{"formula": "Hg2 Pm1 Te1", "sg": "No. 63", "xc": "r²SCAN+rVV10, with independent particles", "thin-film extinction coefficient (k) at λ = 193 nm": 1.88, "real part of the film's complex refractive index at 193 nm": 1.17}